{"formula": "SnCu2MgTe4", "sg": "#82", "xc": "PET-MAD-S 1.6 (machine-learned potential)", "lowest Γ-point phonon frequency excluding acoustic modes (imaginary reported as negative) [cm⁻¹]": 52.45, "mean phonon thermal conductivity κph at a temperature of 300 K [W/(m K)]": 7.362, "basal-plane (⊥ c) lattice thermal conductivity at T = 300 K [W/(m K)]": 7.484, "c-axis phonon thermal conductivity κph at T = 300 K [W/(m K)]": 7.120, "average κL at 300 K (isotopically pure) [W/(m K)]": 7.521}
{"formula": "Ba2SrRuO6", "sg": "I4/m", "xc": "DFT (PBEsol)", "remark": "not the ground state", "lowest Γ-point phonon frequency excluding acoustic modes (imaginary reported as negative) [cm⁻¹]": 23.46}
{"formula": "δ-Ni3Nb", "case": "+0.8% biaxial strain in the (010) plane", "xc": "PET-OMat-S (machine-learned potential)", "lowest Γ-point phonon frequency excluding acoustic modes (imaginary reported as negative) [cm⁻¹]": 126.1}
{"formula": "Li3Fr2Cl5", "sg": "#12", "xc": "HSE06 hybrid DFT", "lowest Γ-point phonon frequency excluding acoustic modes (imaginary reported as negative) [cm⁻¹]": -74.66}
{"formula": "cristobalite-type PNO", "sg": "#24", "case": "-1.6% uniaxial strain along [100]", "xc": "DFT (PBEsol)", "lowest Γ-point phonon frequency excluding acoustic modes (imaginary reported as negative) [cm⁻¹]": 220.9, "direction-averaged optical dielectric constant": 3.259, "n∞ (orientational average)": 1.805}
{"formula": "LaCu2HgSi", "sg": "I4mm", "xc": "PET-OMat-S (machine-learned potential)", "lowest Γ-point phonon frequency excluding acoustic modes (imaginary reported as negative) [cm⁻¹]": 39.50}
{"formula": "SeO2", "sg": "C2/c", "xc": "BEEF-vdW", "lowest Γ-point phonon frequency excluding acoustic modes (imaginary reported as negative) [cm⁻¹]": 89.39}
{"formula": "NbRuCoAl", "sg": "Pmmm", "xc": "HSEsol", "lowest Γ-point phonon frequency excluding acoustic modes (imaginary reported as negative) [cm⁻¹]": 163.9}